Simulation summary

Formula & Symmetry & Functional & Remark & Result \\
\hline
SbSO & I4/mmm & DFT-PBEsol & - & unit-cell volume (Z = 4) 204.6 Å³ \\
BiNb$_{2}$Cs$_{3}$O$_{9}$ & P$\bar{3}$m1 & hybrid DFT (HSE06) & - & unit-cell volume 214.5 Å³; number of atoms in the cell 15 \\
alpha-tin(II) oxide & P4/nmm & DFT (LDA) & - & unit-cell volume (Z = 2) 67.80 Å³; volume per atom 16.95 Å³ \\
RbKTl$_2$BrCl$_3$ & Pm, no. 6 & DFT-PBEsol & - & unit-cell volume 266.8 Å³; number of formula units Z 1 \\
ThLi$_{2}$GeS$_{4}$ & P2/m & DFT (r2SCAN) & - & unit-cell volume 167.9 Å³; number of atoms in the cell 8; volume per atom 20.98 Å³ \\
H4CuO2Cl2 & C2/m & SevenNet-l3i5 (machine-learned potential) & not the ground state; doubtful: it relaxed to a cell whose proportions differ from the given one's by over 8% & unit-cell volume 262.4 Å³; number of atoms in the cell 18 \\
BeNaSb & P6$_{3}$/mmc & DFT (r2SCAN) & - & unit-cell volume 138.7 Å³; number of formula units Z 2; volume per atom 23.12 Å³ \\
InSiSb & P$\bar{3}$m1 & r²SCAN+rVV10 & - & unit-cell volume (6 atoms) 176.2 Å³; volume per atom 29.36 Å³ \\
Cd2Zn2TeS3 & Cm & MACE-MPA-0 (machine-learned potential) & - & unit-cell volume (16 atoms) 405.4 Å³ \\
Bi$_{2}$NiCoIn$_{2}$ & R3m & DFT-PBEsol & - & unit-cell volume (hexagonal axes, 18 atoms) 377.7 Å³; volume per atom 20.98 Å³ \\
Al$_{2}$In$_{2}$Te$_{3}$S$_{3}$ & Cm & r²SCAN+rVV10 & - & unit-cell volume 558.2 Å³; number of atoms in the cell 20; volume per atom 27.91 Å³ \\
IrBiYO$_{5}$ & P$\bar{4}$m2 & r²SCAN+rVV10 & - & unit-cell volume (64 atoms) 839.0 Å³ \\